Computed values

formula, symmetry, functional, result
SiH3Cl, "Cmc2_1, orthorhombic", r2SCAN+D3(BJ), volume of the conventional unit cell 316.1 Å³; number of atoms in the cell 20
NiGe2, "Cmce, orthorhombic", MACE-MPA-0 (machine-learned potential), volume of the conventional unit cell (24 atoms) 369.4 Å³
orthorhombic VIr, -, PBEsol, volume of the conventional unit cell (8 atoms) 107.0 Å³
Ni3AuIn2, "P6/mmm, hexagonal", PBEsol, volume of the conventional unit cell (6 atoms) 98.12 Å³
CuPt-ordered InGaP2, -, r2SCAN, "volume of the conventional unit cell (hexagonal axes, 12 atoms) 275.8 Å³"
Ru2SnSeS2, "Pc, monoclinic", PET-MAD-S 1.6 (machine-learned potential), volume of the conventional unit cell (Z = 2) 214.8 Å³
Mg3Te2I2, "P-3m1, trigonal", r2SCAN, volume of the conventional unit cell (7 atoms) 213.7 Å³
La8Ir4Au, "R-3m, rhombohedral", r2SCAN, "volume of the conventional unit cell (hexagonal axes, Z = 3) 1307 Å³"
NaFe3Al9, "C2/m, monoclinic", r2SCAN, volume of the conventional unit cell 393.4 Å³; number of atoms in the cell 26; volume per atom 15.13 Å³
Sr2HfS4, "I4/mmm, tetragonal", HSE06, volume of the conventional unit cell (14 atoms) 359.6 Å³; volume per atom 25.69 Å³
TaNbVSi6, "P2, monoclinic", SevenNet-l3i5 (machine-learned potential), volume of the conventional unit cell 127.6 Å³; number of atoms in the cell 9
SrCuBi, P63/mmc, LDA, volume of the conventional unit cell 154.0 Å³; number of formula units Z 2
B17O21N3, "C2, monoclinic", HSE06, volume of the conventional unit cell (Z = 2) 1469 Å³
ZnTl2SnAs4, "I-42m, tetragonal", LDA, volume of the conventional unit cell (Z = 2) 429.5 Å³
LiSc2Tc, "P4/mmm, tetragonal", PBEsol, volume of the conventional unit cell 78.20 Å³; number of formula units Z 1
YZr3Al8, "P3m1, trigonal", r2SCAN, volume of the conventional unit cell (12 atoms) 218.4 Å³; volume per atom 18.20 Å³